With r2SCAN+U, we obtain for quadruple perovskite CaCu3Mn4O12 [Im-3] an average QTAIM atomic volume of Ca of 10.3 Å³, an average QTAIM atomic volume of Cu of 9.0 Å³, an average QTAIM atomic volume of Mn of 6.6 Å³ and an average QTAIM atomic volume of O of 10.3 Å³.

Calculations on La2IrPtZn4 [Amm2, orthorhombic] with r²SCAN yield a K_0 of 77 GPa.